r²SCAN run on triclinic Ca1 Na2 O7 P2 (P-1, no. 2) finished: ω_LO,max = 1206 cm-1
mBJ run on grattarolaite (Fe3PO7) (remark: not the ground state) finished: calculated widest gap in the density of states around E_F = 2.065 eV, calculated HOMO-LUMO gap = 2.065 eV
r2SCAN with spin–orbit coupling run on rhombohedral O16 Sr2 Zr7 (R-3, no. 148), valence-band holes finished: (S²σ/τ)_max at T = 300 K = 6.4 ×10¹⁰ W/(m K² s), (S²σ/τ)_max at T = 600 K = 12 ×10¹⁰ W/(m K² s), (S²σ/τ)_max at T = 900 K = 16 ×10¹⁰ W/(m K² s)
r²SCAN run on hexagonal Cd1 Cu1 Dy1 (P-62m, no. 189) finished: Dy c-axis RMS displacement at 298 K = 0.094 Å, rms vibrational amplitude of dysprosium in a direction perpendicular to c at 298 K = 0.095 Å, Cu c-axis RMS displacement at 298 K = 0.107 Å, rms vibrational amplitude of copper in a direction perpendicular to c at 298 K = 0.101 Å, Cd c-axis RMS displacement at 298 K = 0.106 Å, rms vibrational amplitude of cadmium in a direction perpendicular to c at 298 K = 0.094 Å
r²SCAN run on monoclinic Gd1 Nb1 O4 (C2/c, no. 15), temp. 300 K finished: κ_lat = 4.6 W/m-K, lattice contribution to thermal conductivity in the isotopically pure limit = 4.7 W/m-K, phonon thermal conductivity κ_ph in grains of size 100 nm = 3.5 W/m-K, lattice thermal diffusivity = 1.8 mm²/s, isochoric heat capacity per unit volume = 2.51 MJ/(m³ K), heat-capacity-weighted relative anharmonic linewidth (% of phonon frequency) = 2.4
r2SCAN+U run on monoclinic Cs1 Mn1 O12 P4 (P21, no. 4) finished: E_form = -2.41 eV/atom
LDA run on monoclinic Ge3 Mg2 (C2/m, no. 12) finished: E_form = -0.03 eV/atom
r²SCAN run on tetragonal P4 Si1 Sn1 Zn2 (I-4, no. 82), (1 0 1)-oriented surface, Zn termination above P, from the bulk band edges finished: valence band maximum below the vacuum level = 5.24 eV
r2SCAN with HSE06 band edges run on Sr2O(CN2) (R-3m), interstitial O, in the growth that favours it most (remark: further charges may be stable) finished: defect formation energy at mid-gap = 3.79 eV
r²SCAN run on monoclinic Ca2 O6 Pt1 Rh1 (C2/m, no. 12) finished: elastic constant C11 = 234 GPa, elastic constant C12 = 106 GPa, elastic constant C13 = 128 GPa, elastic constant C22 = 371 GPa, elastic constant C23 = 72.9 GPa, elastic constant C33 = 356 GPa
r2SCAN+rVV10 with HSE06 band edges run on tetragonal Ba2 Se2 Te1 (I4/mmm, no. 139), F replacing Se (FSe) finished: zero-phonon line for electron capture in charge state 0 = 1.02 eV, Franck-Condon shift d_FC for capture of an electron by a center of charge 0 = 0.64 eV, average phonon energy for electron capture in charge state 0 = 17 meV, Huang–Rhys factor (lower bound) for electron capture in the 0 charge state = 37.8, classical ΔE_b for nonradiative electron capture at charge 0 = 0.06 eV
r²SCAN run on orthorhombic La1 Ni1 Rh1 Y1 (Amm2, no. 38) (remark: metallic, and in good metals electrons carry most of the heat) finished: ratio of bulk modulus to shear modulus = 3.54, v_l = 3.81 km/s, shear wave velocity = 1.73 km/s, mean sound velocity v_m = 1.95 km/s, Debye temperature = 207 K, amorphous limit of the lattice thermal conductivity = 0.52 W/m-K
r²SCAN run on tetragonal Al1 Ba2 Si3 Zn4 (P-4m2, no. 115) finished: DOS at the Fermi level = 0.23 per eV per atom
r2SCANh run on rhombohedral Ag16 Hf1 O48 Ta14 U1 (R3, no. 146) finished: atomic volume = 12.2 Å³/atom
HSE06 with spin–orbit coupling run on orthorhombic Al1 O5 Sc1 Sr2 (Ima2, no. 46), valence-band holes finished: thermopower at 900 K for a doping level of 1e+18 cm⁻³ = 739 μV K⁻¹, thermopower at 900 K for a doping level of 1e+19 cm⁻³ = 541 μV K⁻¹, thermopower at 900 K for a doping level of 1e+20 cm⁻³ = 344 μV K⁻¹, thermopower at 900 K for a doping level of 1e+21 cm⁻³ = 153 μV K⁻¹
r²SCAN run on SrCa2Au2 (P4/mbm) finished: visible light transmission (VLT) through a 10 nm film = 50 %, hyperbolic spectral bandwidth Δ(ħω) = 0.00 eV, interband ε_2 averaged over 800–2500 nm = 34
r²SCAN run on tetragonal Au1 Si2 Ti2 (P4/mbm, no. 127) finished: real relative permittivity (n² − k²) at 633 nm = 5.1, imaginary relative permittivity (2nk) at 633 nm = 22
r2SCAN with HSE06 band edges run on orthorhombic Be1 Hg1 S2 (Pna21, no. 33), antisite S on the Hg sublattice (SHg) finished: zero-phonon line energy E_ZPL for capture of a hole by the defect with charge -1 = 1.57 eV, Franck–Condon shift for hole capture at charge -1 = 0.92 eV, ⟨ħω⟩ (h⁺ capture, initial q = -1) = 19 meV, classical barrier height E_b for nonradiative h⁺ capture at q = -1 = 0.12 eV, peak emission energy E_em for hole capture at charge -1 (if radiative) = 0.66 eV, PL band width W(300 K) for hole capture by the -1 state = 0.52 eV
r²SCAN run on orthorhombic Ge5 Rh3 Sm2 (Ibam, no. 72) finished: E_form = -0.87 eV/atom
Boltzmann equation in PET-MAD, on a structure that the potential relaxed and DFT didn't run on trigonal Cu2 P2 Th1 (P-3m1, no. 164), temperature: 300, grain: 50 finished: κ_C/(κ_P + κ_C) at 300 K (phonon BTE, ML potential) = 1.52 %, four-phonon scattering fraction for heat-carrying phonons at 300 K (BTE, MLIP) = 30.1 %, cutoff MFP giving half of the total lattice thermal conductivity at 300 K by the BTE with a machine-learned force field = 29.0 nm, κ_lat (a axis, 300 K, MLIP-BTE) = 7.73 W/m-K, lattice thermal conductivity along the b axis at 300 K from the Boltzmann transport equation with a machine-learning potential = 7.73 W/m-K, lattice thermal conductivity along [001] at 300 K obtained by solving the BTE with MLIP force constants = 3.02 W/m-K
r2SCAN with HSE06 band edges run on orthorhombic Cl1 O3 Se1 Sm1 (Pnma, no. 62), Cl self-interstitial (Cl_i) (remark: further charges may be stable; 4f levels left out) finished: trap level E_t − E_v (+/-) = 1.65 eV, trap depth E_c − E_t (+/-) = 4.39 eV
r²SCAN run on Nb4C2SbAs (P-6m2) finished: partial DOS of Nb 4d states at E_F per eV and Nb atom = 0.76, partial DOS of C 2p states at E_F per eV and C atom = 0.079, partial DOS of Sb 5s states at E_F per eV and Sb atom = 0.022, partial DOS of Sb 5p states at E_F per eV and Sb atom = 0.25, partial DOS of As 4s states at E_F per eV and As atom = 0.014, partial DOS of As 4p states at E_F per eV and As atom = 0.11
r2SCAN with HSE06 band edges run on monoclinic B1 Na1 O8 S2 (P2/c, no. 13), Cl replacing O (ClO), 4g site at (0.16, 0.15, 0.99), under growth conditions most favorable to the defect (remark: further charges may be stable) finished: formation energy in the +1 charge state with the Fermi level at the valence band maximum = -0.76 eV, formation energy in the 0 charge state with the Fermi level at the valence band maximum = 3.00 eV, formation energy in the -1 charge state with the Fermi level at the valence band maximum = 6.76 eV
r2SCAN with HSE06 band edges run on monoclinic Bi1 Cs5 Mo4 O16 (C2/c, no. 15), missing Bi atom (VBi) (remark: further charges may be stable) finished: trap level E_t − E_v (+/0) = 1.75 eV, trap depth E_c − E_t (+/0) = 3.12 eV, trap level E_t − E_v (0/-) = 1.90 eV, trap depth E_c − E_t (0/-) = 2.97 eV, trap level E_t − E_v (-/2-) = 1.96 eV, trap depth E_c − E_t (-/2-) = 2.91 eV
r2SCAN+rVV10 with HSE06 band edges run on Fm-3m YH2(110)/I4/mmm Ba2ZrO4(110) (remark: this method failed a lab check: a barrier's change between two metals on one substrate) finished: Schottky barrier Φ_n = 0.395 eV, Schottky barrier Φ_p = 4.21 eV
r2SCAN+rVV10 run on monoclinic O5 Pd1 Te2 (C2/c, no. 15) (remark: without LO-TO splitting) finished: ω_max(Γ) = 785 cm-1
r²SCAN run on SmMo2O7F (P2/c) (remark: 4f levels left out) finished: energy above hull (E_hull) = 13 meV atom⁻¹, mass density = 4.66 g cm⁻³
r²SCAN run on rhombohedral Ni1 S2 Te1 (R-3m, no. 166) finished: average Bader volume of Ni = 9.8 Å^3, average Bader volume of Te = 28.5 Å^3, average Bader volume of S = 20.7 Å^3
r2SCANh run on rhombohedral Li7 Nb1 O30 Ti12 (R3, no. 146) finished: atomic volume = 10.3 Å³/atom
vdW-DF-cx run on cubic Mo1 Ru1 (Pm-3m, no. 221) finished: E_form = 0.35 eV/atom
r²SCAN run on monoclinic Bi1 O5 V1 Zn1 (P21/c, no. 14) finished: net magnetic moment μ = 0.00 μ_B/atom
r²SCAN run on rhombohedral Ga1 La1 Ni1 Pd1 (R3m, no. 160) finished: ħω_p (intraband, unscreened) = 5.00 eV, lowest of the three principal unscreened plasma energies = 3.54 eV, lowest bulk plasmon energy = 12.12 eV, plasmonic FOM (−Re ε/Im ε) at 633 nm = 0.16, solar absorptivity of the opaque material = 39 %, visible light transmission (VLT) through a 10 nm film = 30 %